Formula & Symmetry & Case & Method & Remark & Result & expt. \\
\hline
CuHgBeAlTe4 & #82 & H_i & the study of a defect in DD-RSH-CAM (with r²SCAN+rVV10's lattice and size correction) & - & DD-RSH-CAM donor ionization energy 1.50 eV; DD-RSH-CAM acceptor transition level of the defect relative to the valence band maximum 0.57 eV; DD-RSH-CAM depth of the defect's deepest level from the nearer band edge 0.57 eV; DD-RSH-CAM defect formation energy of the +1 hydrogen interstitial at the valence band edge (relative to gaseous H2) 1.38 eV & - \\
Ti3Pd2In2 & #166 & - & r²SCAN & - & D(E_F) 0.41 per eV per atom & - \\
Rb6ZnS4 & #186 & - & r²SCAN+rVV10 & - & E_above_hull 0.0 meV atom⁻¹; crystal binding energy relative to isolated atoms 2.98 eV atom⁻¹; crystal density 3.36 g/cm3 & - \\
chalcopyrite CuAlSe2 & I-42d & interstitial Se & r²SCAN with HSE06 band edges & - & (0/-2) CTL above the VBM 2.04 eV; (0/-2) CTL below the CBM 0.24 eV & - \\
RhSnS4 & #12 & - & r²SCAN+rVV10 & - & optical absorption per unit volume of a small spherical particle in water between 400 and 700 nm 5.9 μm²/μm³; optical absorption per unit volume of a small spherical particle in water between 700 and 1350 nm 9.7 μm²/μm³ & - \\
Hf2GaN & #160 & - & r²SCAN & - & C11 320 GPa; C12 81.1 GPa; C13 104 GPa; C33 289 GPa; C44 116 GPa; C14 -7.9 GPa & - \\
Sr5Mo2N7 & #2 & V_Mo, Wyckoff position 2i (0.38, 0.79, 0.41), at the chemical potential limit that most favours the defect & r²SCAN with HSE06 band edges & - & formation energy at the VBM for charge state 0 6.80 eV; formation energy at the VBM for charge state -1 8.21 eV; formation energy at the VBM for charge state -3 11.05 eV; formation energy at the VBM for charge state -4 13.42 eV & - \\
Sr2MgZn & P4/mmm & (110) surface, 5.5 Å film & LDA & - & computed energy gap 0.00 eV & - \\
Sc3Zn2 & P4/mmm & - & r²SCAN & - & electron count per formula unit in the interstitial region 0.22 & - \\
PtAsP & #198 & - & HSE06+SOC & - & σ/τ (undoped, 600 K) 0.00023 ×10¹⁸ per Ω m s; σ/τ (undoped, 900 K) 0.017 ×10¹⁸ per Ω m s & - \\
UBrClF & #160 & - & r²SCAN+rVV10 & - & net spin moment 0.00 μB/atom & - \\
Ba6RhS2I3 & #12 & - & HSE06 & - & magnitude of the largest Rh magnetic moment within atomic spheres 0.15 μ_B & - \\
P & Pmna & - & r²SCAN+rVV10 & elastically unstable & crystal density 2.46 g/cm3 & P (α white, I-43m): density 1.83 g/cm³ (293 K) \\
Nb4P2S21 & #5 & - & r²SCAN+rVV10 & - & shortest P–S bond length 2.01 angstrom; S–S nearest-neighbor distance 2.02 angstrom; shortest Nb–S bond length 2.47 angstrom & - \\
RbTlRhCl6 & #149 & - & r²SCAN+rVV10 shifted to the HSE06 gap & - & long-wavelength index of refraction 2.15; ε_∞ 4.64; Δn(λ → ∞) 0.201; 589 nm birefringence 1.609; E_onset (direct absorption, α = 1/μm) 0.92 eV; computed absorption threshold measured from the band-gap energy 0.07 eV & - \\
Ce3Ga3Ge2O10S3 & #190 & - & HSE06 & - & computed minimum vertical gap between the valence and conduction bands 3.13 eV & - \\
Ag2CuIn9 & #12 & - & MS-B86bl & doubtful: it includes the strain energy of another functional's geometry & E_form 0.08 eV atom⁻¹ & - \\
Bi2NiTiO6 & R3 & - & r²SCAN+U & - & E_above_hull 27 meV atom⁻¹; crystal density 8.26 g/cm3; spin-orbit-corrected formation energy per atom -1.824 eV atom⁻¹ & - \\
monoclinic MoO2(10-1)/Mo5Si3(101) interface & - & - & r²SCAN+rVV10 & - & work of separation W_sep 2.85 J/m^2; shortest nearest-neighbor distance across the interface 1.78 angstrom; V_CPD 1.94 eV & - \\
ordered Hf0.5Ti0.5O2 & #88 & conduction electrons & HSE06+SOC & - & S at carrier concentration 1e+18 cm⁻³ and T = 900 K -843 μV/K; S at carrier concentration 1e+19 cm⁻³ and T = 900 K -645 μV/K; S at carrier concentration 1e+20 cm⁻³ and T = 900 K -446 μV/K; S at carrier concentration 1e+21 cm⁻³ and T = 900 K -249 μV/K & - \\
Ti2Pd2In & #136 & - & r²SCAN & - & R(450 nm) 53 %; R(550 nm) 60 %; R(633 nm) 61 %; R(650 nm) 61 % & - \\
HfSnO3 & #148 & - & r²SCAN+rVV10 and r²SCAN & - & α_e 2.31; e⁻ polaron binding energy 165 meV; electron polaron mass 1.8 m₀; dimensionless Fröhlich hole–phonon coupling constant 1.60; polaronic binding energy of a hole 114 meV; polaron effective mass m_p* (holes) 0.75 m₀ & - \\
Na2HoMoO4(PO4) & Ibca & - & r²SCAN & - & shortest P–O bond length 1.53 angstrom; shortest Mo–O bond length 1.75 angstrom; shortest Ho–O bond length 2.26 angstrom; shortest Na–O bond length 2.27 angstrom & - \\
mercurous sulfate & #13 & - & r²SCAN+rVV10 & - & shortest S–O bond length 1.46 angstrom; shortest Hg–O bond length 2.20 angstrom & - \\
Mo4Rh3Ir2 & #12 & - & r²SCAN & - & partial DOS of Mo 4d states at E_F per eV and Mo atom 0.76; partial DOS of Rh 4d states at E_F per eV and Rh atom 0.50; partial DOS of Ir 5d states at E_F per eV and Ir atom 0.47 & - \\
SrHfGe2O7 & #5 & - & r²SCAN & - & α_e 2.32; e⁻ polaron binding energy 137 meV; electron polaron mass 0.70 m₀; dimensionless Fröhlich hole–phonon coupling constant 5.74; effective LO phonon energy ħω_LO 57 meV & - \\
Fr2LiMnH6 & #164 & - & r²SCAN & - & number of electrons in occupied 3d states per Mn atom 5.8; VBM-referenced center of mass of the occupied Mn 3d partial DOS -2.44 eV; number of electrons in occupied 1s states per H atom 1.4; VBM-referenced center of mass of the occupied H 1s partial DOS -3.67 eV & - \\
YTa3N6 & #11 & Cu_i & r²SCAN & - & lattice volume expansion due to a single copper interstitial 14.8 Å³; change in total cell magnetisation on addition of one copper atom 0.00 μ_B & - \\
Ra2H2S & #164 & - & r²SCAN+rVV10 & - & electron DOS effective mass 1.4 m₀; effective DOS N_c (T = 300 K) 4e+19 cm⁻³; E_CB2 − E_CB1 2.17 eV; m_h 1.1 m₀; valence band DOS mass 3.9 m₀; 300 K effective density of valence-band states N_V 1.9e+20 cm⁻³ & - \\
V3CrRu4 & #229 & - & PBEsol+DMFT & - & computed energy gap 0.00 eV & - \\
CsNiV3O9 & #188 & - & PBEsol & - & shear modulus 25 GPa; E-modulus 65 GPa & - \\
K2CaNpF8 & #119 & - & r²SCAN & - & ΔE to next VB (same spin) 0.00 eV; absolute energy difference between the majority- and minority-spin VBMs 2.52 eV & - \\